Simulation summary

| crystal | symmetry | functional | result |
|---|---|---|---|
| Ca2Pd9Bi | P4/mmm | r²SCAN | nearest-neighbour bond length d(Pd–Bi) 2.86 Å; nearest-neighbour Pd–Pd distance 2.86 Å; nearest-neighbour bond length d(Ca–Pd) 2.88 Å |
| Cs3NpCl6 | C2/m | r2SCAN+U | nearest-neighbour bond length d(Np–Cl) 2.75 Å; nearest-neighbour bond length d(Cs–Cl) 3.37 Å |
| CaNi(CO3)2 | R-3 | r2SCAN+U | nearest-neighbour bond length d(C–O) 1.29 Å; nearest-neighbour bond length d(Ni–O) 2.07 Å; nearest-neighbour bond length d(Ca–O) 2.36 Å |
| SrMg6Ga2 | P4/mmm | r²SCAN | nearest-neighbour Ga–Ga distance 2.52 Å; nearest-neighbour bond length d(Mg–Ga) 2.79 Å; nearest-neighbour Mg–Mg distance 3.19 Å; nearest-neighbour bond length d(Sr–Ga) 3.46 Å |
| Zn2In | P6_3/mmc | r²SCAN | nearest-neighbour Zn–Zn distance 2.51 Å; nearest-neighbour bond length d(Zn–In) 3.02 Å |
| FrHoCdSe3 | Cmcm | r2SCAN+rVV10 | nearest-neighbour bond length d(Cd–Se) 2.59 Å; nearest-neighbour bond length d(Ho–Se) 2.88 Å; nearest-neighbour bond length d(Fr–Se) 3.67 Å |
| Rb2ZnF6 | Fm-3m | r²SCAN | nearest-neighbour bond length d(Zn–F) 1.87 Å; nearest-neighbour bond length d(Rb–F) 3.01 Å |
| Ca2Pt2Al3 | C2/m | r²SCAN | nearest-neighbour bond length d(Pt–Al) 2.53 Å; nearest-neighbour bond length d(Ca–Pt) 2.96 Å |
| KTl3Cl4 | Cmmm | r2SCAN+rVV10 | nearest-neighbour bond length d(K–Cl) 3.11 Å; nearest-neighbour bond length d(Tl–Cl) 3.17 Å |
| Cs8PI5 | I-4 | r2SCAN+rVV10 | nearest-neighbour bond length d(Cs–P) 3.52 Å; nearest-neighbour bond length d(Cs–I) 3.81 Å |
| AgMgBr3 | P-31m | r2SCAN+rVV10 | nearest-neighbour bond length d(Ag–Br) 2.59 Å; nearest-neighbour bond length d(Mg–Br) 2.68 Å |
| SrLa2Mg | P4mm | r²SCAN | nearest-neighbour bond length d(La–Mg) 3.46 Å; nearest-neighbour bond length d(Sr–Mg) 3.63 Å; nearest-neighbour La–La distance 3.66 Å |